PBEsol predicts that trigonal TiTaN2 [P3m1] has a conventional cell volume (Z = 1) of 49.33 Å³.

SevenNet-l3i5 (machine-learned potential) gives orthorhombic TiSO5 [Pnma] a unit cell volume (Z = 4) of 395.5 Å³.

PBEsol gives SnSeS [Imma] a conventional cell volume (Z = 8) of 594.6 Å³ and a volume per atom of 24.77 Å³.

r2SCAN predicts that tetragonal CoNi3Ga4 [I4/mmm] has a unit cell volume of 191.0 Å³ and a number of formula units Z of 2.

r2SCAN gives Sc2Ni2In [P4/mbm] a unit cell volume (Z = 2) of 168.8 Å³.

PBEsol predicts that tetragonal Sc2TiCo5B2 [P4/mbm] has a volume of the conventional unit cell of 222.0 Å³ and a number of atoms in the cell of 20.

r2SCAN gives cubic Tl3BiCl6 [Fm-3m] a cell volume (Z = 4) of 1440 Å³.

PBE predicts that farringtonite Mg3(PO4)2 has a volume of the unit cell (26 atoms) of 330.5 Å³ and a volume per atom of 12.71 Å³.